Calculated properties

| formula | space group | system | theory | result |
|---|---|---|---|---|
| rhombohedral Tl2IBr | R-3m, #166 | - | r2SCAN+rVV10 | pressure coefficient of the mean refractive index 74.30 10⁻³ per GPa; highest photoelastic stress coefficient 314.19 per TPa; maximum M_2 (longitudinal acoustic mode) 453.24 10⁻¹⁵ s³/kg; highest value of the Brillouin figure n⁷p²/(ρv) 4100 10⁻⁹ m² s/kg |
| bismuth selenide | - | ultrathin sheet | PBEsol | formation energy from the elements -0.4 eV/atom |
| CsAg2PS4 | C2/c | - | DD-r2SCANH with spin-orbit coupling | computed energy band gap 3.3 eV |
| rhombohedral InScSi2Te6 | R3, #146 | - | r²SCAN | atomic volume 33 Å3/atom |
| hexagonal NbNaTe2 | P6_3/mmc, #194 | gap: HSE06, wavelength: 1064, thickness: 500 | r2SCAN+rVV10 with independent particles and HSE06's gap, at long wavelengths | index of refraction n(λ → ∞) at the independent-particle level 3.65; IPA birefringence Δn(0) in the static limit 0.853 |
| ZnTe containing 10^19 Li atoms/cm³, grown at 1000 °C and anion richness 1 (0 = anion-poor, 1 = anion-rich) | - | - | HSE (33% exact exchange) defect energies in mass action | log₁₀ of the hole density in cm⁻³ 19.00; common logarithm of the solubility per cubic centimeter 20.47; chemical potential excess over saturation -0.439 eV |
| NaSrFe2O6 | Fm-3m | - | r²SCAN | E(lowest non-FM order) − E(FM) 65 meV per magnetic atom |
| trigonal CuPtIrRu | P3m1, #156 | - | PET-MAD-S 1.6 (machine-learned potential) | formation energy from the elements 0.0 eV/atom |
| tetragonal InMnAs | P4/nmm, #129 | - | r²SCAN | crystal density 5.70 g/cm³; energy of cohesion 3.05 eV/atom; D(E_F) 0.20 per eV per atom |
| tetragonal AgAcSe2 | I4/mcm, #140 | - | r2SCAN+rVV10 | crystal density 8.24 g/cm³; energy of cohesion 4.55 eV/atom |
| hexagonal Li4BH4Cl3 | P6_3mc, #186 | - | r²SCAN | crystal density 1.43 g/cm³; energy of cohesion 3.35 eV/atom |
| cubic Ag3CuI4 | P-43m, #215 | - | vdW-DF | bulk modulus B_0 24 GPa |
| tetragonal PbSrF4 | P4/mmm, #123 | - | HSE06@PBE | computed energy band gap 5.5 eV |
| orthorhombic copper germanide | - | - | r²SCAN | crystal density 8.84 g/cm³; E_hull (compound itself excluded from the hull) 15 meV per atom; energy of cohesion 3.88 eV/atom; D(E_F) 0.26 per eV per atom |
| rhombohedral gallium(II) sulfide | R-3m, #166 | ultrathin sheet, 1-layer | PBE+D3(BJ) | cleaving energy 0.3 J m-2 |
| hexagonal cesium titanium trichloride | P6_3/mmc, #194 | - | r²SCAN | largest atom-resolved magnetic moment 1.38 μB; magnetisation μ_0M 0.00 T |